Calculations on Am2O2Br (C2/m, #12) with r2SCAN yield an elastic constant C11 of 105 GPa, an elastic constant C12 of 44.3 GPa, an elastic constant C13 of 32.3 GPa, an elastic constant C22 of 102 GPa, an elastic constant C23 of 40.7 GPa and an elastic constant C33 of 81.1 GPa. With r2SCAN, we obtain for Sc3IrGa3Si2 (P-62m) an elastic constant C11 of 203 GPa, an elastic constant C12 of 65.0 GPa, an elastic constant C13 of 79.2 GPa, an elastic constant C33 of 225 GPa and an elastic constant C44 of 97.9 GPa. With r2SCAN, we obtain for TlBF4 (Pnma, #62) an elastic constant C44 of 2.5 GPa, an elastic constant C55 of 7.2 GPa and an elastic constant C66 of 9.3 GPa. Calculations on YPd5As (P4/mmm, #123) with r2SCAN yield an elastic constant C11 of 200 GPa, an elastic constant C12 of 130 GPa, an elastic constant C13 of 108 GPa, an elastic constant C33 of 217 GPa, an elastic constant C44 of 48.9 GPa and an elastic constant C66 of 61.5 GPa. Calculations on β-ZrI2 with r2SCAN+rVV10 yield an elastic constant C44 of 3.8 GPa, an elastic constant C55 of 8.6 GPa and an elastic constant C66 of 33.2 GPa. With r2SCAN+rVV10, we obtain for Y2Ag2TeSe3 (Cm, #8) an elastic constant C11 of 105 GPa, an elastic constant C12 of 24.7 GPa, an elastic constant C13 of 46.8 GPa, an elastic constant C22 of 110 GPa, an elastic constant C23 of 40.7 GPa and an elastic constant C33 of 78.9 GPa. Calculations on HfNiAs (Pnma, #62) with r2SCAN yield an elastic constant C44 of 103 GPa, an elastic constant C55 of 70.7 GPa and an elastic constant C66 of 69.2 GPa. With r2SCAN, we obtain for LuBiO3 (R-3, #148) an elastic constant C15 of -1.0 GPa. Calculations on NaScP2O7 (P21/c) with r2SCAN yield an elastic constant C11 of 92.0 GPa, an elastic constant C12 of 27.0 GPa, an elastic constant C13 of 42.4 GPa, an elastic constant C22 of 121 GPa, an elastic constant C23 of 37.5 GPa and an elastic constant C33 of 134 GPa. Calculations on Bi2FeF8 (C2/m) with r2SCAN+U yield an elastic constant C11 of 117 GPa, an elastic constant C12 of 23.2 GPa, an elastic constant C13 of 46.5 GPa, an elastic constant C22 of 176 GPa, an elastic constant C23 of 60.9 GPa and an elastic constant C33 of 99.2 GPa. Calculations on MgRuSi (Pnma) with r2SCAN yield an elastic constant C11 of 225 GPa, an elastic constant C12 of 77.0 GPa, an elastic constant C13 of 93.7 GPa, an elastic constant C22 of 235 GPa, an elastic constant C23 of 139 GPa and an elastic constant C33 of 233 GPa. Calculations on SnGeTe3 (P-31m) with r2SCAN+rVV10 yield an elastic constant C11 of 61.1 GPa, an elastic constant C12 of 24.9 GPa, an elastic constant C13 of 15.7 GPa, an elastic constant C33 of 33.9 GPa, an elastic constant C44 of 8.5 GPa and an elastic constant C15 of 5.3 GPa. With r2SCAN+rVV10, we obtain for C4H8N2O (P2_1/c, #14) an elastic constant C11 of 21.4 GPa, an elastic constant C12 of 8.2 GPa, an elastic constant C13 of 7.3 GPa, an elastic constant C22 of 34.3 GPa, an elastic constant C23 of 19.0 GPa and an elastic constant C33 of 25.9 GPa. With r2SCAN, we obtain for AgRuF5 (C2/c, #15) an elastic constant C11 of 51.9 GPa, an elastic constant C12 of 6.8 GPa, an elastic constant C13 of 40.1 GPa, an elastic constant C22 of 22.5 GPa, an elastic constant C23 of 21.0 GPa and an elastic constant C33 of 74.2 GPa. Calculations on Ti4AgIn3 (I4/mmm, #139) with r2SCAN yield an elastic constant C11 of 151 GPa, an elastic constant C12 of 93.7 GPa, an elastic constant C13 of 66.9 GPa, an elastic constant C33 of 167 GPa, an elastic constant C44 of 76.9 GPa and an elastic constant C66 of 84.4 GPa. Calculations on CuMnPdO4 (Imma, #74) with r2SCAN+U yield an elastic constant C44 of 58.6 GPa, an elastic constant C55 of 43.8 GPa and an elastic constant C66 of 29.4 GPa. With r2SCAN, we obtain for ordered Sn0.2Ge0.8Se (C2/m, #12) an elastic constant C46 of -17.6 GPa. Calculations on Ba2RuOF6 (Cc) with r2SCAN yield an elastic constant C46 of 0.5 GPa. Calculations on LaHo3S6 (P2_1/m, #11) with r2SCAN yield an elastic constant C11 of 129 GPa, an elastic constant C12 of 39.6 GPa, an elastic constant C13 of 55.9 GPa, an elastic constant C22 of 135 GPa, an elastic constant C23 of 53.8 GPa and an elastic constant C33 of 139 GPa. With r2SCAN, we obtain for Zn2InTaN4 (Pmn2_1, #31) an elastic constant C44 of 55.9 GPa, an elastic constant C55 of 57.4 GPa and an elastic constant C66 of 63.2 GPa. With r2SCAN, we obtain for Rb2CO3 (P2_1/c, #14) an elastic constant C11 of 64.1 GPa, an elastic constant C12 of 19.5 GPa, an elastic constant C13 of 18.7 GPa, an elastic constant C22 of 46.0 GPa, an elastic constant C23 of 22.7 GPa and an elastic constant C33 of 20.6 GPa. Calculations on Sr2RhP (R3m, #160) with r2SCAN+rVV10 yield an elastic constant C11 of 81.0 GPa, an elastic constant C12 of 40.1 GPa, an elastic constant C13 of 8.1 GPa, an elastic constant C33 of 46.2 GPa, an elastic constant C44 of 3.6 GPa and an elastic constant C14 of 1.6 GPa. With r2SCAN, we obtain for Zr5Zn (C2/m, #12) an elastic constant C44 of 45.9 GPa, an elastic constant C55 of 38.6 GPa, an elastic constant C66 of 55.8 GPa, an elastic constant C15 of 3.0 GPa, an elastic constant C25 of -8.5 GPa and an elastic constant C35 of 4.3 GPa. With r2SCAN+rVV10, we obtain for Tl3Cu3Ta2S8 (C2, #5) an elastic constant C11 of 33.9 GPa, an elastic constant C12 of 12.0 GPa, an elastic constant C13 of 14.3 GPa, an elastic constant C22 of 93.9 GPa, an elastic constant C23 of 19.2 GPa and an elastic constant C33 of 35.9 GPa. With r2SCAN, we obtain for ScPd2Al2 (C2/m, #12) an elastic constant C11 of 196 GPa, an elastic constant C12 of 78.1 GPa, an elastic constant C13 of 80.9 GPa, an elastic constant C22 of 226 GPa, an elastic constant C23 of 59.5 GPa and an elastic constant C33 of 211 GPa. With r2SCAN+rVV10, we obtain for Ag3Hg2In3Te8 (P-4, #81) an elastic constant C11 of 55.0 GPa, an elastic constant C12 of 38.9 GPa, an elastic constant C13 of 39.2 GPa, an elastic constant C33 of 54.3 GPa, an elastic constant C44 of 19.4 GPa and an elastic constant C66 of 19.4 GPa. Calculations on In2SnSe5 (P1) with r2SCAN+rVV10 yield an elastic constant C45 of 0.2 GPa, an elastic constant C46 of 0.3 GPa and an elastic constant C56 of -6.6 GPa. Calculations on CaSc4Sb5 (Immm, #71) with r2SCAN+rVV10 yield an elastic constant C11 of 103 GPa, an elastic constant C12 of 22.7 GPa, an elastic constant C13 of 67.6 GPa, an elastic constant C22 of 148 GPa, an elastic constant C23 of 21.2 GPa and an elastic constant C33 of 106 GPa. With r2SCAN+rVV10, we obtain for (H3O)2SiF6·2H2O (P2_1/c, #14) an elastic constant C46 of -1.2 GPa. Calculations on ZrTi5C3 (C2/m) with r2SCAN yield an elastic constant C44 of 86.8 GPa, an elastic constant C55 of 126 GPa, an elastic constant C66 of 88.9 GPa, an elastic constant C15 of -2.4 GPa, an elastic constant C25 of 14.5 GPa and an elastic constant C35 of 4.8 GPa. With r2SCAN, we obtain for La3FeSn3 (C2/m, #12) an elastic constant C11 of 106 GPa, an elastic constant C12 of 39.2 GPa, an elastic constant C13 of 25.2 GPa, an elastic constant C22 of 111 GPa, an elastic constant C23 of 44.4 GPa and an elastic constant C33 of 113 GPa. With r2SCAN, we obtain for CaCu2O3 (Pmmn, #59) an elastic constant C44 of 20.6 GPa, an elastic constant C55 of 23.4 GPa and an elastic constant C66 of 85.9 GPa.